DFT results

matlockite-type BaFBr (space group P4/nmm, No. 129)
functional: PBEsol
cell volume: 149.1 Å³
number of atoms in the cell: 6
volume per atom: 24.85 Å³